neptunium tribromide in Cmcm, No. 63 by HSE06 → electronic permittivity 4.54, refractive index 2.13, birefringence 0.358, reflectance below the gap 0.130, electronic polarisability 15.4 Å³ per formula unit
NiCoGeO₄ in Imma, No. 74 by r²SCAN+U → elastic constant (C11) 314 GPa, elastic constant (C12) 134 GPa, elastic constant (C13) 149 GPa, elastic constant (C22) 321 GPa, elastic constant (C23) 156 GPa, elastic constant (C33) 301 GPa
Rb₂ScIO₆ in R3̄m, No. 166 by r²SCAN+SOC → valence spin splitting 0.00 meV, valence spin splitting coefficient α 0.00 eV Å, conduction spin splitting 0.00 meV, conduction spin splitting coefficient α 0.00 eV Å
gadolinium indate in P6₃cm, No. 185, point defect V_O (q = 0), Wyckoff 4b, x = 1/3, y = 2/3, z = 0.25, under oxygen-rich conditions by r²SCAN → unrelaxed formation energy 4.43 eV, change of net moment 0.0 μB
MgGaAlSe₄ in I4̄, No. 82 by r²SCAN+rVV10 → energy above hull 1 meV/atom, cohesive energy 3.81 eV/atom, density 4.13 g/cm³
C₁₀H₈Cu₂N₈ in P2₁/c, No. 14 by r²SCAN → r2SCAN gap without the coupling 0.86 eV
Hf3TiO8 in Pm-3m by r²SCAN+D3(BJ) → energy of formation -3.68 eV per atom
PbCPH6Br3 in Pm by r²SCAN+rVV10 → energy above hull 3 meV/atom, cohesive energy 3.19 eV/atom, density 3.82 g/cm³, formation energy with spin-orbit coupling -0.431 eV/atom
La2Sb2TeS in P4mm by HSE06 → calculated band gap with spin-orbit coupling 0.00 eV
RbNa2BO3 in Pmmn, Si on B's site by HSE06 → transition level above valence band (+1/0) 2.52 eV, transition level below conduction band (+1/0) 2.33 eV, transition level above valence band (0/-1) 3.95 eV, transition level below conduction band (0/-1) 0.90 eV
Ba₃MgLa₃Se₈ in R3̄m, No. 166 by PBEsol → density of states within about 0.4 eV of the Fermi level 0.244 states/eV per atom
SrYCuTeS₂ in Cmcm, No. 63, n-type conduction by r²SCAN+SOC (remark: The undoped crystal's own electrons and holes change the coefficient by 10 μV/K or more up to 10¹⁸ per cm³ at 900 K, and the second set's often at heavier doping and lower temperature too. Those values hang on the gap, and on giving electrons and holes the same relaxation time. r2SCAN usually makes a gap too narrow. HSE06 gives these bands a gap of 1.42 eV) → Seebeck coefficient at 600 K (doping 1e+18 per cm³) -573 μV/K, Seebeck coefficient at 600 K (doping 1e+19 per cm³) -375 μV/K, Seebeck coefficient at 600 K (doping 1e+20 per cm³) -187 μV/K, Seebeck coefficient at 600 K (doping 1e+21 per cm³) -52 μV/K
C₉H₈Br₂O in P2₁/c, No. 14 by r²SCAN+rVV10 shifted to the HSE06 gap → onset of direct absorption at 1 per μm 5.00 eV, calculated onset above band gap 0.23 eV, onset of direct absorption at 10 per μm 5.00 eV, direct absorption at 589 nm 0.00 per μm, efficiency of an ideal solar cell 0.5 μm thick by direct absorption 0.0 %
BaGeB₂S₆ in P1, No. 1 by r²SCAN shifted to the HSE06 gap → refractive index at long wavelengths 2.39, electronic permittivity 5.73, refractive index at 589 nm 2.50, birefringence at long wavelengths 0.089, birefringence at 589 nm 0.115, Abbe number 18
calcium orthovanadate in C2/m, No. 12, point defect Pd_Ca (site 1 of 2), sublattice concentration 1/12 by HSE06 (remark: doubtful: the cell's symmetry or starting geometry may have kept it from a lower structure) → calculated widest gap near the Fermi level 2.817 eV, calculated gap between filled and empty levels 2.817 eV [experiment: undoped Ca3V2O8 (R3c): optical gap = 3.5 eV (fundamental absorption boundary, optical absorption)]
CuInSnS₄ thiospinel in Imma, No. 74 by r²SCAN+rVV10 → volume 20.5 Å³ per atom